Computed values

We ran DFT (r2SCAN) on gamma-sodium ferrite and found that its magnetic moment is 0.00 μB per formula unit. We ran DFT (r2SCAN) on Cu₆ZnSn in P-6m2, #187 and found that its magnetic moment is 0.00 μB per formula unit. When Mn2Cu3 in C2/m is calculated with DFT (PBEsol) (remark: another spin order may be lower), the magnetic moment is 6.45 μB per formula unit. When B2 ZrRu in Pm-3m is calculated with r²SCAN+rVV10, the magnetic moment is 0.00 μB per formula unit. We ran r²SCANh on LiCaFeN₂ in P3m1, #156 and found that its magnetic moment is 0.00 μB per formula unit. When Ti₂Zn₅Al in I4/mmm, #139 is calculated with DFT (r2SCAN), the magnetic moment is 0.00 μB per formula unit. We ran DFT (PBEsol) on KPd₃In₂ in P6/mmm, #191 and found that its magnetic moment is 0.00 μB per formula unit. When Cs₂Np₂(PO₄)F₇ in P2₁/c, #14 is calculated with r²SCAN+U, the magnetic moment is 6.00 μB per formula unit. When Pb₃RuFe₂O₉ in P4/mmm, #123 is calculated with DFT (r2SCAN) (remark: another spin order may be lower), the magnetic moment is 11.01 μB per formula unit. We ran r²SCAN+U on Ag₄Cu₃F₁₀ in Immm, #71 and found that its magnetic moment is 0.00 μB per formula unit. We ran DFT (r2SCAN) on Ge₄SiO₄TeSe₅ in C222₁, #20 and found that its magnetic moment is 0.00 μB per formula unit. We ran DFT (r2SCAN) on Li₂CrNiO₄ in Imma, #74 and found that its magnetic moment is 4.0 μB per formula unit.